First-principles data

- orthorhombic Ba₂In₂O₅ (barium indate) (Ima2, orthorhombic), substitutional Cr impurity at the In site (Cr_In), 4b site (0.25, 0.56, 0.03): HSE (remark: further charges may be stable) charge-state transition level (+/2+) referenced to the VBM 0.84 eV, charge-state transition level (+/2+) under the CBM 1.35 eV
- monoclinic K₃CaCr₂O₈H (C2/m, monoclinic): r2SCAN+U distance to the convex hull 67 meV/atom, theoretical density 2.84 g/cm³
- La2Pt5Zn3 (Ibam): r²SCAN density of electronic states at ε_F 0.28 per eV per atom
- orthorhombic MgTa₂O₆ (magnesium tantalate) (Pbcn, orthorhombic), substitutional Co impurity at the Mg site (Co_Mg): r2SCAN with HSE06 band edges (remark: further charges may be stable) 300 K emission peak width (FWHM) for capture of a CBM electron by the +2 charge state 0.55 eV
- hexagonal Mg₆La₂Ge₃(101̄0) surface (P6̄2m, hexagonal), 14.2 Å slab: HSE average DOS within approximately ±0.2 eV of the Fermi level 0.295 states/eV per atom
- Ti4SiC2As (P-6m2): GGA-PBEsol min. optical phonon freq. at Γ (imag. as negative) 128.7 cm^-1, ρ_ph(300 K) in the ab plane 28.08 μΩ-cm, phonon-limited electrical resistivity ρ_c at 300 K 51.63 μΩ-cm, EPC constant λ 0.384, electronic mean free path at T = 300 K 6.214 nm
- monoclinic Li₂Co₃O₆ (Cc, monoclinic): r2SCAN+U shifted to the HSE06 gap calculated absorption threshold measured from the band-gap energy 0.04 eV, photon energy at which the direct absorption coefficient reaches 10 μm⁻¹ 2.77 eV, direct optical absorption coefficient α at λ = 589 nm 0.00 per μm, theoretical maximum power conversion efficiency of a 0.5 μm thick solar cell from direct absorption 8.5 %
- cubic Ti₇WN₈ (Fm3̄m, cubic): r²SCAN net spin moment 0.0 μ_B/atom
- Zr6Ni16Ge7 (Fm-3m): r²SCAN electron–phonon coupling constant λ 0.24, partial λ of the lowest three phonon branches relative to λ_tot 4 %, superconducting critical temperature T_c 0.00 K, superconducting critical temperature T_c (anisotropic calculation) 0.00 K, Sommerfeld constant γ including the electron-phonon factor (1 + λ) 42 mJ/(K² mol of formula units), total density of states at E_F (spin up + spin down) 0.50 per eV per atom
- monoclinic Cs₄HFBr₂ (P2/m, monoclinic): HSE calculated VBM–CBM gap 4.3 eV
- triclinic C₂₄H₂₀BrNO₃ (P1, triclinic): r2SCAN+rVV10 formation energy -0.1 eV/atom
- chalcopyrite AgGaSe2 (I-42d): r²SCAN (remark: doubtful: two programs disagree under PBEsol) extinction coefficient k at 589 nm 0.347
- Si3CSn2 (Cm), (010) surface, 3.8 Å film: optB88-vdW (remark: doubtful: it includes the strain energy of another functional's geometry) surface energy γ 0.8 J m⁻²
- monoclinic SrIn₄Bi₂ (C2/m, monoclinic), using the BaIn₄Bi₂ cell parameters: GGA-PBEsol average DOS within approximately ±0.2 eV of the Fermi level 0.544 states/eV per atom
- monoclinic Zr₂MoTiSi₄ (Pm, monoclinic): GGA-PBEsol calculated VBM–CBM gap 0.0 eV
- tetragonal ordered ScIn₀.₈Ga₀.₂ (P4/mmm, tetragonal): GGA-PBEsol average volume per atom 21 Å3/atom
- trigonal Hg₃GeO₂F₆ (P3̄m1, trigonal): HSE06+D3 average volume per atom 16 Å3/atom
- monoclinic Sr₃CaCuCo₃O₁₂ (Pm, monoclinic): r2SCAN+U average volume per atom 11 Å3/atom
- 4H-silicon carbide, substitutional Ba impurity at the C site (Ba_C), 2b site (1/3, 2/3, 0.44): r2SCAN with HSE06 band edges (remark: further charges may be stable) ZPL position for hole capture by a center of charge +1 1.95 eV, relaxation energy for hole capture in charge state +1 0.22 eV, average phonon energy for hole capture in charge state +1 79 meV, lower bound on the HR factor for hole capture at charge +1 2.8, classical NMP hole-capture barrier (initial charge state +1) 3.29 eV, emission maximum assuming radiative hole capture by a center of charge +1 1.72 eV
- TiNbMoZn (P4mm): r²SCAN occupation n_3d per Zn atom 9.9, occupied Zn 3d band centre relative to E_F -7.16 eV
- orthorhombic CsLa₂AgS₄ (Cmcm, orthorhombic): r2SCAN+rVV10 effective electron mass in the a direction 0.47 m0, electron mass parallel to the b-axis 1.2 m0, m_e*[001] 3.0 m0
- Ba3Y3MgSe8 (R-3m): r2SCAN+rVV10 mean Bader atomic volume of barium 27.9 Å3, mean Bader atomic volume of yttrium 15.6 Å3, mean Bader atomic volume of magnesium 6.6 Å3, mean Bader atomic volume of selenium 38.4 Å3
- trigonal Na₂PtC₂ (P3̄m1, trigonal): r2SCAN with spin–orbit coupling (remark: The undoped crystal's own electrons and holes change the coefficient by 10 μV/K or more up to 10¹⁹ per cm³ at 300 K, up to 10²⁰ at 600 K and up to 10²⁰ at 900 K, and the second set's often at heavier doping and lower temperature too. Those values, of which some even have their sign reversed, hang on the gap, and on giving electrons and holes the same relaxation time. r2SCAN usually makes a gap too narrow. HSE06 gives these bands a gap of 0.62 eV) carrier concentration n = p in the undoped material at 300 K 1e+18 cm⁻³, carrier concentration n = p in the undoped material at 600 K 1.4e+19 cm⁻³, carrier concentration n = p in the undoped material at 900 K 4.5e+19 cm⁻³
- cubic La₅Fe₃Ga₂ (I2₁3, cubic): r²SCAN net spin moment 0.0 μ_B/atom